r²SCAN+U run on NiSc3O6 (R-3) finished: unit-cell volume (hexagonal axes) = 675.6 Å³, number of formula units Z = 6
r²SCAN+rVV10 run on WAlSe₄ (Cmmm) finished: unit-cell volume (Z = 2) = 265.0 Å³
PBEsol run on FeB-type HfSi finished: cell volume V = 134.2 Å³, number of atoms in the cell = 8
r²SCAN+U+rVV10 run on NaNiPO₄·H₂O (Pmn2₁) finished: unit cell volume = 193.6 Å³, number of formula units Z = 2, volume per atom = 9.680 Å³
PET-OMAD-S+D3(BJ) (machine-learned potential) run on CdZn₂Se₃ (P2₁/m) finished: volume of the conventional unit cell = 249.8 Å³, number of formula units Z = 2
PBEsol run on NiFe₂ (Fm3̄m) finished: unit cell volume (12 atoms) = 157.0 Å³
r²SCAN+rVV10 run on C₁₄H₂₄Cl₁₂MnN₈Nb₆ (Fm3̄m) finished: conventional cell volume (Z = 4) = 3627 Å³
PBE run on InLiO (P4/mmm) finished: unit cell volume = 41.48 Å³, number of atoms in the cell = 3